DFT results

[r2SCAN + SOC] GeTeSe (Immm) (remark: The undoped crystal's own electrons and holes change the coefficient by 10 μV/K or more up to 10²¹ per cm³ at 300 K, up to 10²¹ at 600 K and up to 10²¹ at 900 K, and the second set's often at heavier doping and lower temperature too. Those values hang on the overlap, and on giving electrons and holes the same relaxation time. r2SCAN can close a real gap): a-axis electrical conductivity per relaxation time σ/τ of the undoped material at room temperature = 100 ×10¹⁸ per Ω m s, a-axis electrical conductivity per relaxation time σ/τ of the undoped material at 600 K = 110 ×10¹⁸ per Ω m s, a-axis electrical conductivity per relaxation time σ/τ of the undoped material at 900 K = 120 ×10¹⁸ per Ω m s, conductivity-to-relaxation-time ratio (undoped, b direction, 300 K) = 26 ×10¹⁸ per Ω m s, conductivity-to-relaxation-time ratio (undoped, b direction, 600 K) = 29 ×10¹⁸ per Ω m s, conductivity-to-relaxation-time ratio (undoped, b direction, 900 K) = 31 ×10¹⁸ per Ω m s
[r2SCAN + SOC] AgMgGaSe3 (silver magnesium gallium selenide) (Cm) (remark: The undoped crystal's own electrons and holes change the coefficient by 10 μV/K or more up to 10¹⁹ per cm³ at 900 K, and the second set's often at heavier doping and lower temperature too. Those values hang on the gap, and on giving electrons and holes the same relaxation time. r2SCAN usually makes a gap too narrow. HSE06 gives these bands a gap of 1.30 eV): undoped electrical conductivity over relaxation time along the best-conducting direction at 600 K = 0.0053 ×10¹⁸ per Ω m s, undoped electrical conductivity over relaxation time along the best-conducting direction at 900 K = 0.11 ×10¹⁸ per Ω m s, second-largest eigenvalue of the σ/τ tensor at zero doping and 600 K = 0.0026 ×10¹⁸ per Ω m s, second-largest eigenvalue of the σ/τ tensor at zero doping and 900 K = 0.053 ×10¹⁸ per Ω m s, undoped σ/τ along the least conducting axis at 600 K = 0.0021 ×10¹⁸ per Ω m s, undoped σ/τ along the least conducting axis at 900 K = 0.041 ×10¹⁸ per Ω m s
[r2SCAN + SOC] molybdenum dinitride (P63/mmc) (remark: The undoped crystal's own electrons and holes change the coefficient by 10 μV/K or more up to 10¹⁸ per cm³ at 900 K, and the second set's often at heavier doping and lower temperature too. Those values hang on the gap, and on giving electrons and holes the same relaxation time. r2SCAN usually makes a gap too narrow. HSE06 gives these bands a gap of 1.50 eV): intrinsic conductivity normalised by the relaxation time τ at 600 K = 0.00018 ×10¹⁸ per Ω m s, intrinsic conductivity normalised by the relaxation time τ at 900 K = 0.015 ×10¹⁸ per Ω m s
[HSE06 + SOC] RbAuTe (rubidium gold telluride) (Pmma): a-axis electrical conductivity per relaxation time σ/τ of the undoped material at 900 K = 0.0028 ×10¹⁸ per Ω m s, conductivity-to-relaxation-time ratio (undoped, b direction, 900 K) = 0.00056 ×10¹⁸ per Ω m s, undoped electrical conductivity over relaxation time along the c axis at 900 K = 0.00061 ×10¹⁸ per Ω m s
[r2SCAN + SOC] TaNiTe5 (tantalum nickel telluride) (Cmcm) (remark: The undoped crystal's own electrons and holes change the coefficient by 10 μV/K or more up to 10²¹ per cm³ at 300 K, up to 10²¹ at 600 K and up to 10²¹ at 900 K, and the second set's often at heavier doping and lower temperature too. Those values, of which some even have their sign reversed, hang on the overlap, and on giving electrons and holes the same relaxation time. r2SCAN can close a real gap. HSE06 gives these bands no gap): intrinsic conductivity normalised by the relaxation time τ at room temperature = 140 ×10¹⁸ per Ω m s, intrinsic conductivity normalised by the relaxation time τ at 600 K = 140 ×10¹⁸ per Ω m s, intrinsic conductivity normalised by the relaxation time τ at 900 K = 140 ×10¹⁸ per Ω m s
[r2SCAN + SOC] intermetallic YMgGa (P-62m) (remark: The undoped crystal's own electrons and holes change the coefficient by 10 μV/K or more up to 10²⁰ per cm³ at 300 K, up to 10²¹ at 600 K and up to 10²¹ at 900 K, and the second set's often at heavier doping and lower temperature too. Those values, of which some even have their sign reversed, hang on the overlap, and on giving electrons and holes the same relaxation time. r2SCAN can close a real gap. HSE06 gives these bands no gap): a-axis electrical conductivity per relaxation time σ/τ of the undoped material at room temperature = 25 ×10¹⁸ per Ω m s, a-axis electrical conductivity per relaxation time σ/τ of the undoped material at 600 K = 28 ×10¹⁸ per Ω m s, a-axis electrical conductivity per relaxation time σ/τ of the undoped material at 900 K = 32 ×10¹⁸ per Ω m s, undoped electrical conductivity over relaxation time along the c axis at room temperature = 82 ×10¹⁸ per Ω m s, undoped electrical conductivity over relaxation time along the c axis at 600 K = 80 ×10¹⁸ per Ω m s, undoped electrical conductivity over relaxation time along the c axis at 900 K = 83 ×10¹⁸ per Ω m s
[r2SCAN + SOC] AgPdRhO4 (Imma) (remark: The undoped crystal's own electrons and holes change the coefficient by 10 μV/K or more up to 10¹⁸ per cm³ at 300 K, up to 10²⁰ at 600 K and up to 10²¹ at 900 K, and the second set's often at heavier doping and lower temperature too. Those values, of which some even have their sign reversed, hang on the gap, and on giving electrons and holes the same relaxation time. r2SCAN usually makes a gap too narrow. HSE06 gives these bands a gap of 1.21 eV): undoped electrical conductivity over relaxation time along the c axis at room temperature = 0.023 ×10¹⁸ per Ω m s, undoped electrical conductivity over relaxation time along the c axis at 600 K = 0.70 ×10¹⁸ per Ω m s, undoped electrical conductivity over relaxation time along the c axis at 900 K = 2.6 ×10¹⁸ per Ω m s
[r2SCAN + SOC] β-tin selenide (remark: The undoped crystal's own electrons and holes change the coefficient by 10 μV/K or more up to 10¹⁸ per cm³ at 600 K and up to 10¹⁹ at 900 K, and the second set's often at heavier doping and lower temperature too. Those values hang on the gap, and on giving electrons and holes the same relaxation time. r2SCAN usually makes a gap too narrow. HSE06 gives these bands a gap of 0.45 eV): undoped electrical conductivity over relaxation time along the c axis at room temperature = 0.0085 ×10¹⁸ per Ω m s, undoped electrical conductivity over relaxation time along the c axis at 600 K = 0.37 ×10¹⁸ per Ω m s, undoped electrical conductivity over relaxation time along the c axis at 900 K = 1.8 ×10¹⁸ per Ω m s
[r2SCAN + SOC] HfCoAs (hafnium cobalt arsenide) (Pnma) (remark: The undoped crystal's own electrons and holes change the coefficient by 10 μV/K or more up to 10²¹ per cm³ at 300 K, up to 10²¹ at 600 K and up to 10²¹ at 900 K, and the second set's often at heavier doping and lower temperature too. Those values, of which some even have their sign reversed, hang on the overlap, and on giving electrons and holes the same relaxation time. r2SCAN can close a real gap. HSE06 gives these bands no gap): undoped electrical conductivity over relaxation time along the c axis at room temperature = 10 ×10¹⁸ per Ω m s, undoped electrical conductivity over relaxation time along the c axis at 600 K = 19 ×10¹⁸ per Ω m s, undoped electrical conductivity over relaxation time along the c axis at 900 K = 27 ×10¹⁸ per Ω m s
[HSE06 + SOC] Ag4Hg3Sn2Se9 (silver mercury tin selenide) (P1): undoped electrical conductivity over relaxation time along the best-conducting direction at 600 K = 0.00045 ×10¹⁸ per Ω m s, undoped electrical conductivity over relaxation time along the best-conducting direction at 900 K = 0.019 ×10¹⁸ per Ω m s, second-largest eigenvalue of the σ/τ tensor at zero doping and 600 K = 0.00043 ×10¹⁸ per Ω m s, second-largest eigenvalue of the σ/τ tensor at zero doping and 900 K = 0.018 ×10¹⁸ per Ω m s, undoped σ/τ along the least conducting axis at 600 K = 0.00033 ×10¹⁸ per Ω m s, undoped σ/τ along the least conducting axis at 900 K = 0.015 ×10¹⁸ per Ω m s
[HSE06 + SOC] LaTeF (P63/mmc): a-axis electrical conductivity per relaxation time σ/τ of the undoped material at 900 K = 0.00074 ×10¹⁸ per Ω m s, undoped electrical conductivity over relaxation time along the c axis at 900 K = 0.00074 ×10¹⁸ per Ω m s
[HSE06 + SOC] Ga3AsTe2Se (Cm): undoped electrical conductivity over relaxation time along the best-conducting direction at 900 K = 0.0022 ×10¹⁸ per Ω m s, second-largest eigenvalue of the σ/τ tensor at zero doping and 900 K = 0.0020 ×10¹⁸ per Ω m s, undoped σ/τ along the least conducting axis at 900 K = 0.0012 ×10¹⁸ per Ω m s
[HSE06 + SOC] InAgTeSe (Cc): intrinsic conductivity normalised by the relaxation time τ at 600 K = 0.0010 ×10¹⁸ per Ω m s, intrinsic conductivity normalised by the relaxation time τ at 900 K = 0.027 ×10¹⁸ per Ω m s
[HSE06 + SOC] RuPSe (P21/c): undoped electrical conductivity over relaxation time along the best-conducting direction at 600 K = 0.0044 ×10¹⁸ per Ω m s, undoped electrical conductivity over relaxation time along the best-conducting direction at 900 K = 0.11 ×10¹⁸ per Ω m s, second-largest eigenvalue of the σ/τ tensor at zero doping and 600 K = 0.0014 ×10¹⁸ per Ω m s, second-largest eigenvalue of the σ/τ tensor at zero doping and 900 K = 0.034 ×10¹⁸ per Ω m s, undoped σ/τ along the least conducting axis at 600 K = 0.0012 ×10¹⁸ per Ω m s, undoped σ/τ along the least conducting axis at 900 K = 0.031 ×10¹⁸ per Ω m s
[r2SCAN + SOC] In3AsP2 (Cc) (remark: The undoped crystal's own electrons and holes change the coefficient by 10 μV/K or more up to 10¹⁸ per cm³ at 900 K, and the second set's often at heavier doping and lower temperature too. Those values hang on the gap, and on giving electrons and holes the same relaxation time. r2SCAN usually makes a gap too narrow. HSE06 gives these bands a gap of 1.02 eV): undoped electrical conductivity over relaxation time along the best-conducting direction at 600 K = 0.0035 ×10¹⁸ per Ω m s, undoped electrical conductivity over relaxation time along the best-conducting direction at 900 K = 0.066 ×10¹⁸ per Ω m s, second-largest eigenvalue of the σ/τ tensor at zero doping and 600 K = 0.0035 ×10¹⁸ per Ω m s, second-largest eigenvalue of the σ/τ tensor at zero doping and 900 K = 0.066 ×10¹⁸ per Ω m s, undoped σ/τ along the least conducting axis at 600 K = 0.0035 ×10¹⁸ per Ω m s, undoped σ/τ along the least conducting axis at 900 K = 0.065 ×10¹⁸ per Ω m s
[r2SCAN + SOC] Hg4TeS3 (Pmn21) (remark: The undoped crystal's own electrons and holes change the coefficient by 10 μV/K or more up to 10¹⁹ per cm³ at 300 K, up to 10²⁰ at 600 K and up to 10²⁰ at 900 K, and the second set's often at heavier doping and lower temperature too. Those values, of which some even have their sign reversed, hang on the gap, and on giving electrons and holes the same relaxation time. r2SCAN usually makes a gap too narrow): undoped electrical conductivity over relaxation time along the c axis at room temperature = 0.56 ×10¹⁸ per Ω m s, undoped electrical conductivity over relaxation time along the c axis at 600 K = 1.7 ×10¹⁸ per Ω m s, undoped electrical conductivity over relaxation time along the c axis at 900 K = 3.2 ×10¹⁸ per Ω m s